Simulation summary

[rVV10] Sr₂H₄SeS₃ in Cm, ε_[001] = -2%, uniaxial: mean atomic volume = 22.3 Å3/atom
[DFT (r2SCAN)] Y₄Rh₅In in P4/mmm: In-site V_zz = -5.07 ×10²¹ V/m², EFG asymmetry parameter η at the In site = 0.00, magnitude of the In quadrupole coupling constant = 94.7 MHz, max. NQR freq. (In) = 15.8 MHz
[hybrid DFT (HSE06)] C₂₀H₂₄Br₂N₈O₆S₂ in P1̄: computed smallest valence-to-conduction band separation at the same k-point = 3.23 eV, computed band gap with SOC = 3.19 eV
[DFT (PBEsol)] BaAuIn₂Ge in I4mm: in-plane ρλ product = 16.78 10⁻¹⁶ Ω m², c-axis resistivity–mean free path product = 40.63 10⁻¹⁶ Ω m², Poisson's ratio (Voigt–Reuss–Hill average) = 0.312, polycrystalline longitudinal sound velocity = 3.304 km/s, shear sound speed (polycrystalline) = 1.727 km/s, Debye temperature from elastic wave velocities = 196.3 K
[PET-OMat-S (machine-learned potential)] HfRuRhGa in F4̄3m, +3% isotropic strain within the (001) plane: frequency of the lowest Γ-point optical mode (negative values denote imaginary frequencies) = 145.6 cm-1
[DFT (r2SCAN)] Fe₃Pt₁₂Cu in P4/mmm: (ρλ)_max (worst transport axis) = 12.5 ×10⁻¹⁶ Ω m², charge-current spin polarization P_j = 39 %
[DFT (r2SCAN)] LiInP₂O₇ in P2₁, T = 300 K: κ_L along a = 3.1 W/(m·K), phonon thermal conductivity along b = 2.7 W/(m·K), lattice part of the thermal conductivity along c = 3.0 W/(m·K)
[DFT (PBEsol)] AgZn₃InSe₅ in P1: frequency of the lowest Γ-point optical mode (negative values denote imaginary frequencies) = 36.98 cm-1
[DFT (r2SCAN)] CoPtCu10 in C2/m, at 3 GPa: longest Pt bond length in the first coordination shell = 2.580 Å, ΔV/V = -1.672 %
[hybrid DFT (HSE06)] 82.4SiO₂·14.1Y₂O₃·3.5Ta₂O₅ glass (remark: a learned potential made the glass): computed energy gap including band tails = 5.697 eV
[r²SCAN+rVV10] Ca₂RhAl in R3m: Re(ε) at 633 nm = -4.9, Im(ε) at 633 nm = 8.5
[DFT (PBEsol)] TlPF₆ in R3̄m: ΔH_f = -2.52 eV/atom
[hybrid DFT (HSE06)] C12H12CuN2O7S in P-1: maximum absolute local magnetic moment on Cu (atomic-sphere integration) = 0.76 μB
[DFT (r2SCAN)] BaNi₃Ge₂ in P6₃/mmc: Ba-site V_zz = -13.7 ×10²¹ V/m², EFG asymmetry parameter η at the Ba site = 0.00, magnitude of the Ba quadrupole coupling constant = 78.4 MHz, max. NQR freq. (Ba) = 39.2 MHz
[DFT (r2SCAN)] VMnGa in I4mm, -1.5% uniaxial strain along [001]: avg. transverse strain ε_T = 0.454 %
[r²SCAN+rVV10] monolayer arsenene on Td-WTe2: unrelaxed work of separation W_sep = 0.265 J/m², interlayer distance = 3.24 Å, work function Φ of the contact = 4.71 eV, sheet-induced vacuum level shift = 0.0595 eV
[GW (G0W0 from r²SCAN)] chalcopyrite CuAlSe₂ in I4̄2d: Z factor at the valence band edge = 0.72, CBM quasiparticle weight Z = 0.80
[DFT (r2SCAN)] YNbB₄ in P6/mmm, (112̄4) facet: E_vac − E_F = 3.52 eV
[HSE12s] RhCu5 in Cmmm (remark: without LO-TO splitting): highest optical phonon frequency at Γ = 235 cm-1
[DFT (r2SCAN)] ZnSc₈Hf₇N₁₆ in R3̄m: lowest principal plasma energy = 4.65 eV, intermediate principal plasma energy normalized to the largest = 1, solar-weighted absorptance of a planar surface = 37 %, visible light transmittance of a film 10 nm thick = 93 %, negative of the ratio of the real to the imaginary part of the permittivity at 633 nm = 2.67, reflectance at 633 nm = 73 %
[r²SCAN+rVV10 shifted to the HSE06 gap] BaCuBr₃ in P2₁/c: n_∞ = 1.91, ε_∞ = 3.65, n at 589 nm = 1.95, static electronic birefringence = 0.036, birefringence Δn at 589 nm = 0.040, Abbe number (ν_d) = 30
[DFT (r2SCAN)] phase III KNO₃: longitudinal e_max = 0.29 C m⁻², maximum longitudinal piezoelectric strain coefficient = 26.0 pC/N, max. shear d coefficient = 27.2 pC/N, magnitude of the hydrostatic piezoelectric coefficient d_h = 17.9 pC/N, highest longitudinal piezoelectric coefficient g = 637 mV m/N, largest squared thickness coupling factor = 14.1 %
[DFT (r2SCAN)] SrAgGa₂Sn in Imm2: ΔH_f = -0.40 eV/atom
[GW (G0W0 from PBE)] MgZn₂Cl₆ in C2/m: computed direct band gap = 6.703 eV
[hybrid DFT (HSE06)] InP, pair made of phosphorus on the indium site and silicon replacing indium: E_b (P_In•• + Si_In• → (P_In–Si_In)•••, isolated defects minus complex) = -0.70 eV, E_b (P_In• + Si_In• → (P_In–Si_In)••, isolated defects minus complex) = -0.02 eV, E_b (P_In× + Si_In• → (P_In–Si_In)•, isolated defects minus complex) = 0.57 eV
[r²SCAN+rVV10] Rb₂NaPuBr₆ in P2₁/c: C44 = 7.9 GPa, C55 = 6.7 GPa, C66 = 8.0 GPa, C15 = 0.9 GPa, C25 = 0.3 GPa, C35 = 0.9 GPa
[HSE06 with spin–orbit coupling] NaCuSe in P4/nmm, electrons in the conduction band: largest ratio of power factor to scattering time at room temperature = 1.5 ×10¹⁰ W/(m K² s), largest ratio of power factor to scattering time at 600 K = 4.2 ×10¹⁰ W/(m K² s), largest ratio of power factor to scattering time at 900 K = 7.6 ×10¹⁰ W/(m K² s)
[r²SCAN+rVV10] AuTeBr8 in P-1: electron DOS effective mass = 3.3 m_0, effective density of states for electrons at room temperature = 1.5e+20 per cm³, E_CB2 − E_CB1 = 0.05 eV, hole effective mass m_h* = 10 m_0, valence-band density-of-states effective mass = 6.5 m_0, N_V (300 K) = 4.1e+20 per cm³
[DFT (r2SCAN)] CdSc₂Ag in P4/mmm: density of electronic states g(E) within roughly 0.2 eV on either side of the Fermi level = 0.763 states/eV per atom, ⟨v_F⟩ = 3.552 10⁵ m/s
[r²SCAN+U] Cs3Co2F9 in C2/c: μ_0M = 0.37 T
[DFT (PBEsol)] HP-Bi₂O₃ in P31c, +1.6% isotropic strain within the (101̄0) plane: frequency of the lowest Γ-point optical mode (negative values denote imaginary frequencies) = 39.68 cm-1, average high-frequency dielectric constant = 7.507, polarization-averaged long-wavelength refractive index = 2.740 [measured: unstrained Bi2O3 (α (bismite), P21/c): refractive index = 2.42 (at 589 nm)]
[DFT (r2SCAN)] Ni₃Si in I4/mmm: μ_0M = 0.16 T, spin polarization at E_F = -58 %